Simulation summary

Within r²SCAN, ordered ScTiGe0.5Si0.5 (P4mm) is found to have a total magnetic moment per atom of 0.0 μB per atom.
Within PBEsol, Mg6MnAs2 (P-62m) (-0.75% uniaxial strain along [0001]) is found to have a total magnetic moment per atom of 0.4 μB per atom.